Within r²SCAN, Hf2Nb9Tc [#25] is found to have a unit cell volume of 218.9 Å³, a number of formula units Z of 1 and a volume per atom of 18.24 Å³.

NaGeN [#186] was studied in revTPSS, where its unit cell volume (6 atoms) equals 86.30 Å³.

Within LDA, 1T-HfSe2 [P-3m1] is found to have a unit cell volume (3 atoms) of 70.05 Å³.

Within r²SCAN, Sr3Ir4Ge4 [#217] is found to have a unit cell volume of 458.3 Å³, a number of formula units Z of 2 and a volume per atom of 20.83 Å³.

YAgGe [#189] was studied in r²SCAN, where its unit cell volume equals 185.9 Å³ and its number of atoms in the cell equals 9.

NaIrSe2 [#166] was studied in r2SCAN+rVV10, where its unit cell volume (hexagonal axes, 12 atoms) equals 241.8 Å³.

MgCd2ZnO4 [#65] was studied in BLYP+D3, where its unit cell volume equals 199.5 Å³ and its number of formula units Z equals 2.

Within r²SCAN, tetragonal double perovskite Sr2CdWO6 is found to have a unit cell volume (20 atoms) of 272.8 Å³.